Simulation summary

## 3R-ZrCl$_{2}$ (R3m, No. 160), negative charge carriers (e⁻)
r²SCAN + SOC results
remark: The undoped crystal's own electrons and holes change the coefficient by 10 μV/K or more up to 10¹⁹ per cm³ at 900 K, and the second set's often at heavier doping and lower temperature too. Those values hang on the gap, and on giving electrons and holes the same relaxation time. r2SCAN usually makes a gap too narrow. HSE06 gives these bands a gap of 1.36 eV
thermoelectric power (TEP) at 900 K with doping of 1e+18 per cubic centimetre: -240 μV/K
thermoelectric power (TEP) at 900 K with doping of 1e+19 per cubic centimetre: -550 μV/K
thermoelectric power (TEP) at 900 K with doping of 1e+20 per cubic centimetre: -369 μV/K
thermoelectric power (TEP) at 900 K with doping of 1e+21 per cubic centimetre: -181 μV/K